Calculated properties

Within DFT-r2SCAN, PbOsF6 in P-1 is found to have a magnetic moment of 0.00 μB/atom.
Within PBE+U, MoVFeO$_{7}$ in P$\bar{1}$ is found to have a magnetic moment of 0.00 μB/atom.
ordered Sn$_{0.5}$Si$_{0.5}$P in I$\bar{4}$2d was studied in DFT-HSE06, where its magnetic moment equals 0.00 μB/atom.
LiLuF$_{4}$ (LuLF) in I4$_{1}$/amd was studied in DFT-r2SCAN, where its magnetic moment equals 0.00 μB/atom.
theta-Al2O3 in C2/m was studied in DFT-PBE, where its magnetic moment equals 0.00 μB/atom.
Sr$_{2}$RaTeO$_{6}$ in R3 was studied in DFT-r2SCAN, where its magnetic moment equals 0.00 μB/atom.
Within optB86b-vdW, CaOSe in P$\bar{4}$3m is found to have a magnetic moment of 0.00 μB/atom.
GaLuO$_{3}$ in C2/m was studied in DFT-HSE06, where its magnetic moment equals 0.00 μB/atom.
Within rev-vdW-DF2, TiOBr (titanium(III) oxybromide) in Pmmn is found to have a magnetic moment of 0.00 μB/atom.
Within DFT-r2SCAN, Ir$_{2}$SrAs$_{2}$ in P3$_{2}$21 is found to have a magnetic moment of 0.00 μB/atom.
AuMgSr in Pnma was studied in DFT-r2SCAN, where its magnetic moment equals 0.00 μB/atom.
Sr2GeSe4 in Ama2 was studied in DFT-PBE, where its magnetic moment equals 0.00 μB/atom.
Ti2Fe3BiSb in Fd-3m was studied in DFT-PBEsol, where its magnetic moment equals 0.00 μB/atom.
Li$_{2}$C$_{2}$ (dilithium acetylide) in Immm was studied in DFT-r2SCAN, where its magnetic moment equals 0.00 μB/atom.
Cs2Mg(TeO3)2 in C2 was studied in r²SCAN+rVV10, where its magnetic moment equals 0.00 μB/atom.
Within DFT-r2SCAN, CaTiF6 in R-3 is found to have a magnetic moment of 0.00 μB/atom.